CuBeGaSe₃ [No. 8] / HSE06 hybrid DFT / calculated E_g^dir: 1.79 eV
RhSbS₃ [No. 11], atomically thin sheet, layer count 2 / rVV10 / cleavage energy: 0.39 J/m^2
Na₄MnSbO₆ [No. 1] / r²SCAN with spin–orbit coupling / magnetocrystalline anisotropy constant: 0.79 MJ/m³ / magnetocrystalline energy: 0.67 meV per magnetic atom / anisotropy field: 5.8 T / magnetic hardness parameter κ: 2.93 / upper bound on (BH)_max: 23 kJ/m³ / magnetic polarization J (spin only): 0.34 T
Na3CoCr3S8 [R-3m] / r2SCAN meta-GGA / Co atomic magnetic moment μ(Co): 0.07 μB / Cr atomic magnetic moment μ(Cr): 2.72 μB
CeNiBiH2 [P63/mmc] / r2SCAN meta-GGA / net magnetic moment μ: 0.00 μ_B/atom
Rh₆Be₅As [No. 65] / r2SCAN meta-GGA / mean ε2 over 800–2500 nm (interband only, no Drude term): 16
Y₄CoSc₃W₄O₂₄ [No. 1] / HSE06 hybrid DFT / calculated E_g^dir: 3.73 eV / calculated energy gap including spin-orbit interaction: 3.68 eV
Ca3Au4Ge4 [Immm] / r2SCAN meta-GGA / avg. Bader vol. (Ca): 14.3 Å^3 / avg. Bader vol. (Au): 26.8 Å^3 / avg. Bader vol. (Ge): 22.1 Å^3